| compound | space group | case | method | remark | result |
|---|---|---|---|---|---|
| TiP-type HfAs | P63/mmc | - | PBEsol | - | average DOS within approximately ±0.2 eV of the Fermi level 0.271 states/eV per atom |
| WMoRh2 | Pmm2 | - | PBEsol | - | average DOS within approximately ±0.2 eV of the Fermi level 0.738 states/eV per atom; Voigt–Reuss–Hill shear modulus 157.3 GPa; Young's modulus (Voigt–Reuss–Hill average) 403.4 GPa; polarization-averaged intraband plasma energy 6.713 eV; product of resistivity and electron mean free path, averaged over directions 6.718 10⁻¹⁶ Ω m²; Poisson's ratio (Hill) 0.282 |
| In1 Y1 Zn1 | C2/m, monoclinic | - | vdW-DF3-opt1 | - | average DOS within approximately ±0.2 eV of the Fermi level 0.706 states/eV per atom |
| TaGeP | P4/nmm | - | r²SCAN+SOC | - | average DOS within approximately ±0.2 eV of the Fermi level 0.212 states/eV per atom |
| Fe1 Ge2 Mn1 | P4/mmm, tetragonal | - | LDA | - | average DOS within approximately ±0.2 eV of the Fermi level 0.855 states/eV per atom; average vF 2.842 10⁵ m/s; degree of spin polarisation around EF -36.78 %; maximum local spin moment 0.665 μ_B |
| Co1 Cu4 Nb1 | F-43m, cubic | - | r2SCAN | doubtful: a missing or small moment may come from starting with too little spin, or none | average DOS within approximately ±0.2 eV of the Fermi level 0.379 states/eV per atom; Voigt–Reuss–Hill shear modulus 73.77 GPa; Young's modulus (Voigt–Reuss–Hill average) 196.6 GPa; C11 316.9 GPa; C12 134.9 GPa; C44 64.10 GPa |
| In2 Sn1 Sr1 Zn1 | I4mm, tetragonal | - | r2SCAN | - | average DOS within approximately ±0.2 eV of the Fermi level 0.237 states/eV per atom; polarization-averaged intraband plasma energy 3.678 eV; in-plane Drude plasma frequency 4.123 eV; unscreened plasma frequency along c 2.566 eV |
| B1 Cd1 | R-3m, rhombohedral | - | vdW-DF-cx | - | average DOS within approximately ±0.2 eV of the Fermi level 0.302 states/eV per atom; average vF 9.430 10⁵ m/s |
| (100)-oriented Ga1 Rh3 surface | Pmmn, orthorhombic | 4.4 Å film | PBEsol | doubtful | average DOS within approximately ±0.2 eV of the Fermi level 1.165 states/eV per atom |
| Al3 Ru2 Zn1 | Cmmm, orthorhombic | on the lattice of Ru2AuAl3 | r²SCAN-L | - | average DOS within approximately ±0.2 eV of the Fermi level 0.375 states/eV per atom |
| B2 Ga1 La2 N2 Ni1 | P-4m2, tetragonal | - | LDA | - | average DOS within approximately ±0.2 eV of the Fermi level 0.325 states/eV per atom |
| ordered Zr0.5Ti0.5GeSb | P4mm, tetragonal | - | HSE06 | - | average DOS within approximately ±0.2 eV of the Fermi level 0.319 states/eV per atom |
| Ag1 Ca1 Pd1 | Imma, orthorhombic | - | r²SCAN+rVV10+SOC | - | average DOS within approximately ±0.2 eV of the Fermi level 0.315 states/eV per atom |
| As2 B4 In1 N3 | R3m, rhombohedral | - | LDA | - | average DOS within approximately ±0.2 eV of the Fermi level 0.074 states/eV per atom |
| Ag1 Cu3 Ga2 | P3m1, trigonal | - | HSE06 | - | average DOS within approximately ±0.2 eV of the Fermi level 0.235 states/eV per atom |
| ZrCuZn2 | F-43m | - | r2SCAN | - | average DOS within approximately ±0.2 eV of the Fermi level 0.324 states/eV per atom; average vF 7.008 10⁵ m/s; polarization-averaged intraband plasma energy 5.351 eV; product of resistivity and electron mean free path, averaged over directions 12.38 10⁻¹⁶ Ω m² |
| Y4CoCuS2 | Amm2 | +3% biaxial strain in the (001) plane, other dimensions held | PBEsol | - | average DOS within approximately ±0.2 eV of the Fermi level 0.636 states/eV per atom; E_strain 22.91 meV atom⁻¹; avg. in-plane stress (+ = tension) 5.736 GPa |
| Ag2 Al1 Zn5 | I4/mmm, tetragonal | started as I4/mmm | r2SCAN | - | average DOS within approximately ±0.2 eV of the Fermi level 0.300 states/eV per atom |
| V3SiC | Cmcm | (110) surface, 11.5 Å film | r²SCAN+rVV10 | - | average DOS within approximately ±0.2 eV of the Fermi level 0.667 states/eV per atom |
| Hf4 Mg1 N5 | I4/m, tetragonal | - | PBEsol | - | average DOS within approximately ±0.2 eV of the Fermi level 0.208 states/eV per atom; Voigt–Reuss–Hill shear modulus 183.3 GPa; Young's modulus (Voigt–Reuss–Hill average) 444.7 GPa; C11 528.2 GPa; C12 131.8 GPa; C13 103.5 GPa |
| Al1 Hf1 In1 Ta1 | P4mm, tetragonal | - | HSEsol | - | average DOS within approximately ±0.2 eV of the Fermi level 0.376 states/eV per atom |
| Ca1 Ge1 Ir2 Si1 | I4mm, tetragonal | - | LDA | - | average DOS within approximately ±0.2 eV of the Fermi level 0.275 states/eV per atom |
| Ba2 Fe1 Ru1 S6 | Fm-3m, cubic | - | PBEsol | - | average DOS within approximately ±0.2 eV of the Fermi level 0.936 states/eV per atom; degree of spin polarisation around EF -9.23 %; maximum local spin moment 2.824 μ_B |
| LiIr2AgO6 | R3 | - | mBEEF | - | average DOS within approximately ±0.2 eV of the Fermi level 0.586 states/eV per atom |